We ran r2SCAN on PdAuGa4 (I41/amd, #141) and found that its unsigned quadrupole coupling constant (QCC) of Ga is 8.90 MHz and its highest Ga NQR frequency is 5.06 MHz. We ran HSE06 + SOC on electrons in BaSF (C2/m) and found that its maximum PF/τ at 300 K is 13 ×10¹⁰ W/(m K² s), its maximum PF/τ at 600 K is 23 ×10¹⁰ W/(m K² s) and its maximum PF/τ at 900 K is 24 ×10¹⁰ W/(m K² s). We ran r2SCAN on ZrV3C (Pnma, #62) and found that its E_f is -0.32 eV per atom. When HgAlNO (Pmma) is calculated with HSE06, the electron effective mass is 0.57 mₑ. We ran r2SCAN+rVV10 on a CaPtF6(01-12) (R-3)/Sr3V2O8(0001) (R-3m) junction and found that its ideal work of separation (W_sep) is 0.608 J/m², its shortest nearest-neighbour distance across the interface is 2.27 Å and its interface dipole barrier is 2.41 eV. When the junction between AlAs0.4375P0.4375Sb0.125 and Al0.9375In0.0625As on a (001) Al0.9375In0.0625As substrate is calculated with HSE06 + SOC, the conduction band offset (second layer relative to the first layer) is 0.209 eV, the valence band offset (first layer relative to the second layer) is 0.097 eV, the calculated energy gap of the first layer is 1.667 eV and the calculated energy gap of the second layer is 1.973 eV. When C9H14AgN5S3 (P63/m) is calculated with r2SCAN+rVV10, the energy separation between the two highest valence bands is 0.00 eV. When electrons in SrBiVO5 (P-1) is calculated with r2SCAN + SOC, the thermopower at 300 K for a doping level of 1e+18 cm⁻³ is -687 μV/K, the thermopower at 300 K for a doping level of 1e+19 cm⁻³ is -489 μV/K, the thermopower at 300 K for a doping level of 1e+20 cm⁻³ is -293 μV/K and the thermopower at 300 K for a doping level of 1e+21 cm⁻³ is -115 μV/K. When Rb2Pb2Ti2O7 (P-3m1, #164) is calculated with r2SCAN, the number of electrons in occupied 3d states per Ti atom is 2.1, the barycentre of the filled part of the Ti 3d band referenced to the valence band edge Ev is -2.40 eV, the number of electrons in occupied 2p states per O atom is 4.9 and the barycentre of the filled part of the O 2p band referenced to the valence band edge Ev is -1.73 eV. We ran r2SCAN+rVV10 on GaSiTe3 (P-31m, #162) (at 300 kelvin) and found that its median group velocity vg of the heat carriers in the most thermally resistive direction is 1.5 km/s and its τ_median of heat carriers along the axis of smallest κ is 60 ps. We ran r2SCAN+rVV10 on EuAu3(CN)6·3H2O (P63/mcm, #193) and found that its minimum O–H interatomic distance is 0.97 Å, its minimum C–N interatomic distance is 1.16 Å, its minimum Au–C interatomic distance is 1.98 Å and its minimum Eu–O interatomic distance is 2.40 Å. When an YAlO3(100) (Pnma)/YCrO3(100) (Pnma) junction is calculated with r2SCAN+rVV10, the ideal work of separation (W_sep) is 3.93 J/m², the shortest nearest-neighbour distance across the interface is 1.92 Å and the interface dipole barrier is 0.196 eV.